tetradymite (Bi2Te2S) (R-3m), electrons
functional: HSE06+SOC
thermoelectric power (TEP) at 900 K with doping of 1e+19 per cubic centimetre: -132 uV/K
thermoelectric power (TEP) at 900 K with doping of 1e+20 per cubic centimetre: -104 uV/K